Computed values

[r²SCAN with spin–orbit coupling] KSb₂(PO₄)(SO₄)₂ in P1̄, triclinic, electrons as charge carriers: absolute Seebeck coefficient S(T = 600 K) at doping level N = 1e+18 cm⁻³ = -689 uV/K, absolute Seebeck coefficient S(T = 600 K) at doping level N = 1e+19 cm⁻³ = -490 uV/K, absolute Seebeck coefficient S(T = 600 K) at doping level N = 1e+20 cm⁻³ = -293 uV/K, absolute Seebeck coefficient S(T = 600 K) at doping level N = 1e+21 cm⁻³ = -112 uV/K
[r²SCAN with spin–orbit coupling] Ag₄CdSi₂S₇ in Cc, monoclinic, p-type carriers: absolute Seebeck coefficient S(T = 600 K) at doping level N = 1e+18 cm⁻³ = 638 uV/K, absolute Seebeck coefficient S(T = 600 K) at doping level N = 1e+19 cm⁻³ = 440 uV/K, absolute Seebeck coefficient S(T = 600 K) at doping level N = 1e+20 cm⁻³ = 242 uV/K, absolute Seebeck coefficient S(T = 600 K) at doping level N = 1e+21 cm⁻³ = 56 uV/K
[r²SCAN with spin–orbit coupling] Y₄MgSe₇ in Cm, monoclinic, p-type carriers (remark: The undoped crystal's own electrons and holes change the coefficient by 10 μV/K or more up to 10¹⁸ per cm³ at 900 K, and the second set's often at heavier doping and lower temperature too. Those values hang on the gap, and on giving electrons and holes the same relaxation time. r2SCAN usually makes a gap too narrow. HSE06 gives these bands a gap of 1.31 eV): absolute Seebeck coefficient S(T = 600 K) at doping level N = 1e+18 cm⁻³ = 547 uV/K, absolute Seebeck coefficient S(T = 600 K) at doping level N = 1e+19 cm⁻³ = 351 uV/K, absolute Seebeck coefficient S(T = 600 K) at doping level N = 1e+20 cm⁻³ = 169 uV/K, absolute Seebeck coefficient S(T = 600 K) at doping level N = 1e+21 cm⁻³ = 53 uV/K
[r²SCAN with spin–orbit coupling] aluminate sodalite Ca₄Al₆O₁₂S, electrons as charge carriers: absolute Seebeck coefficient S(T = 600 K) at doping level N = 1e+18 cm⁻³ = -479 uV/K, absolute Seebeck coefficient S(T = 600 K) at doping level N = 1e+19 cm⁻³ = -284 uV/K, absolute Seebeck coefficient S(T = 600 K) at doping level N = 1e+20 cm⁻³ = -114 uV/K
[r²SCAN with spin–orbit coupling] langasite-type Ca₃Al₃NbSi₂O₁₄, electrons as charge carriers: absolute Seebeck coefficient S(T = 600 K) at doping level N = 1e+18 cm⁻³ = -782 uV/K, absolute Seebeck coefficient S(T = 600 K) at doping level N = 1e+19 cm⁻³ = -584 uV/K, absolute Seebeck coefficient S(T = 600 K) at doping level N = 1e+20 cm⁻³ = -385 uV/K, absolute Seebeck coefficient S(T = 600 K) at doping level N = 1e+21 cm⁻³ = -184 uV/K
[HSE06 with spin–orbit coupling] Ba₇SrTi₈O₂₄ in I4mm, tetragonal, p-type carriers: absolute Seebeck coefficient S(T = 600 K) at doping level N = 1e+18 cm⁻³ = 708 uV/K, absolute Seebeck coefficient S(T = 600 K) at doping level N = 1e+19 cm⁻³ = 509 uV/K, absolute Seebeck coefficient S(T = 600 K) at doping level N = 1e+20 cm⁻³ = 312 uV/K, absolute Seebeck coefficient S(T = 600 K) at doping level N = 1e+21 cm⁻³ = 122 uV/K
[r²SCAN with spin–orbit coupling] BaSrMgSb₂ in Cmc2₁, orthorhombic, electrons as charge carriers (remark: The undoped crystal's own electrons and holes change the coefficient by 10 μV/K or more up to 10¹⁸ per cm³ at 900 K, and the second set's often at heavier doping and lower temperature too. Those values hang on the gap, and on giving electrons and holes the same relaxation time. r2SCAN usually makes a gap too narrow. HSE06 gives these bands a gap of 0.86 eV): absolute Seebeck coefficient S(T = 600 K) at doping level N = 1e+18 cm⁻³ = -470 uV/K, absolute Seebeck coefficient S(T = 600 K) at doping level N = 1e+19 cm⁻³ = -276 uV/K, absolute Seebeck coefficient S(T = 600 K) at doping level N = 1e+20 cm⁻³ = -110 uV/K
[r²SCAN with spin–orbit coupling] RbCa2Ta3O10 in P4/mmm, holes: absolute Seebeck coefficient S(T = 600 K) at doping level N = 1e+18 cm⁻³ = 792 uV/K, absolute Seebeck coefficient S(T = 600 K) at doping level N = 1e+19 cm⁻³ = 593 uV/K, absolute Seebeck coefficient S(T = 600 K) at doping level N = 1e+20 cm⁻³ = 394 uV/K, absolute Seebeck coefficient S(T = 600 K) at doping level N = 1e+21 cm⁻³ = 191 uV/K
[HSE06 with spin–orbit coupling] Cs₂NaAl₃F₁₂ in R3̄m, rhombohedral, electrons as charge carriers: absolute Seebeck coefficient S(T = 600 K) at doping level N = 1e+18 cm⁻³ = -492 uV/K, absolute Seebeck coefficient S(T = 600 K) at doping level N = 1e+19 cm⁻³ = -296 uV/K, absolute Seebeck coefficient S(T = 600 K) at doping level N = 1e+20 cm⁻³ = -122 uV/K
[r²SCAN with spin–orbit coupling] Li₂CdSiS₄ in Pmn2₁, orthorhombic, electrons as charge carriers: absolute Seebeck coefficient S(T = 600 K) at doping level N = 1e+18 cm⁻³ = -446 uV/K, absolute Seebeck coefficient S(T = 600 K) at doping level N = 1e+19 cm⁻³ = -254 uV/K, absolute Seebeck coefficient S(T = 600 K) at doping level N = 1e+20 cm⁻³ = -100 uV/K
[r²SCAN with spin–orbit coupling] Sr₂B₂O₅ (distrontium diborate) in P2₁/c, monoclinic, electrons as charge carriers: absolute Seebeck coefficient S(T = 600 K) at doping level N = 1e+18 cm⁻³ = -496 uV/K, absolute Seebeck coefficient S(T = 600 K) at doping level N = 1e+19 cm⁻³ = -300 uV/K, absolute Seebeck coefficient S(T = 600 K) at doping level N = 1e+20 cm⁻³ = -126 uV/K
[HSE06 with spin–orbit coupling] Sn2Sb2Te5 in P-3m1, electrons: absolute Seebeck coefficient S(T = 600 K) at doping level N = 1e+18 cm⁻³ = 101 uV/K, absolute Seebeck coefficient S(T = 600 K) at doping level N = 1e+19 cm⁻³ = -178 uV/K, absolute Seebeck coefficient S(T = 600 K) at doping level N = 1e+20 cm⁻³ = -116 uV/K